DFT results

Mg2MnSbO6 (space group P1, No. 1) by r2SCAN+U → net moment per formula unit 0.00 μB
ScHfRh6Be (space group F-43m, No. 216) by r²SCAN → net moment per formula unit 0.00 μB
Lu2CrO6 (space group P212121) by r²SCAN → net moment per formula unit 0.00 μB
Ta3VMn4Co8 (space group Pm-3m, No. 221) by r²SCAN (remark: another spin order may be lower) → net moment per formula unit 23.95 μB
NaAgMnH6 (space group F-43m, No. 216) by HSE (remark: another spin order may be lower) → net moment per formula unit 3.00 μB
MnFe4Co5 (space group P4/mmm, No. 123) by r²SCAN → net moment per formula unit 23.82 μB
Ge2As2Se3S2 (space group P-3m1) by optB86b-vdW → net moment per formula unit 0.00 μB
CoC2N2S2 (space group C2/m) by r²SCAN (remark: other calculations of this phase find no net moment) → net moment per formula unit 3.02 μB